DFT results

At the B3LYP level, W3Eu2O12 (No. 15) shows a total spin moment of 12.00 μB/formula unit. According to r2SCAN+U, Sn2NpKCl8 (No. 2) has a magnetic moment per formula unit of 4.00 μB. At the AM05+U level, LiGdPtGe2 (I-4m2) (remark: another spin order may be lower) shows a net moment per formula unit of 7.13 μB. At the r2SCAN level, alpha-Rh2O3 shows a total magnetic moment of 0.00 μB/formula unit. According to r2SCAN, Zr3Se4 (Cmmm) has a net moment per formula unit of 0.00 μB. At the r2SCAN level, Cs2SiH6 (Fm-3m) shows a magnetic moment of 0.00 μB/formula unit. According to r2SCAN+rVV10, perovskite CaRbH3 has a total spin moment of 0.00 μB per formula unit. According to PBEsol, CrSc3C4 (No. 71) has a magnetic moment of 0.00 μB/formula unit. According to PBE0, NaAlSi6O(CN2)4N6 (P21) has a magnetic moment of 0.00 μB/formula unit. According to r2SCAN+rVV10, YTbLi2Te4 (No. 10) (remark: 4f moments left out) has a total spin moment of 0.00 μB per formula unit. According to r2SCAN+rVV10, InTaS2 (P63/mmc) has a net magnetic moment of 0.00 μB/formula unit. According to r2SCAN, SnAlPO6 (No. 149) has a total spin moment of 0.00 μB/formula unit. At the r2SCAN+rVV10 level, AlCuNiZr (No. 216) shows a total magnetic moment of 0.00 μB/formula unit. At the r2SCAN level, Ni20GaSn2B6 (Fm-3m) shows a net moment of 0.00 μB/formula unit. At the r2SCAN+rVV10 level, TlNb2O4N (P21/m) shows a total magnetic moment of 0.00 μB per formula unit. At the PBE0 level, NaInW2O8 (P2/c) shows a magnetic moment of 0.00 μB/formula unit. At the r2SCAN level, IrErP (No. 62) (remark: 4f moments left out) shows a total magnetic moment per formula unit of 0.00 μB. At the AM05 level, Ba4Sn2TiRuO12 (I4/mmm) (remark: another spin order may be lower) shows a net moment m per formula unit of 2.02 μ_B. According to r2SCAN+U, CrCu15Lu16O48 (No. 1) (remark: the magnetic order is undecided) has a total spin moment per formula unit of 3.00 μB. According to HSE06+D3, rhombohedral LaOF has a magnetic moment of 0.00 μB/formula unit. According to r2SCAN, ZnCo4Ti3 (No. 166) has a magnetic moment of 2.01 μB per formula unit. According to r2SCAN, ZrInMnS3 (No. 63) has a magnetic moment of 0.00 μB/formula unit. At the r2SCAN level, GaZr (No. 166) shows a magnetic moment of 0.00 μB/formula unit. According to HSE06, Cd2SiO3F2 (No. 36) has a magnetic moment of 0.00 μB per formula unit. According to r2SCAN, InSi (P-3m1) has a magnetic moment of 0.00 μB/formula unit. At the r2SCAN level, CrN (No. 139) shows a total magnetic moment of 0.8 μB per formula unit. At the PBEsol level, MnTiBa2Se6 (No. 164) (remark: not the ground state) shows a total magnetic moment of 2.79 μB/formula unit. According to LDA, Co4NbTa (No. 216) has a magnetic moment of 0.00 μB per formula unit. According to PBEsol+SOC, Ni6PdFe (No. 123) has a total spin moment of 6.60 μB/formula unit. According to HSE06, CuLa4LiO8 (No. 65) has a magnetic moment per formula unit of 0.00 μB. According to v2-sregTM, Al2Au2Co (No. 139) (remark: another spin order may be lower) has a net magnetic moment of 1.75 μB per formula unit. According to r2SCAN, Cd2TeS (No. 122) has a net moment of 0.00 μB/formula unit.